* LaYAl4 (F-43m): r2SCAN modulus of elasticity in shear 51 GPa, tensile modulus 125 GPa
* MnHfSe4 (P2/m): r²SCAN+rVV10 modulus of elasticity in shear 21.3 GPa, tensile modulus 52.9 GPa, Poisson's ratio ν 0.24, density ρ 6.54 g/cm³, bulk modulus of elasticity 28.6 GPa, universal anisotropic index 3.8
* ordered K0.25Na2.75AlF6 (R3): r2SCAN modulus of elasticity in shear 26 GPa, tensile modulus 66 GPa
* Zr4PdAg (P4/mmm): r2SCAN modulus of elasticity in shear 45.4 GPa, tensile modulus 121 GPa, Poisson's ratio ν 0.33, density ρ 7.75 g/cm³, bulk modulus of elasticity 118 GPa, universal anisotropic index 1.4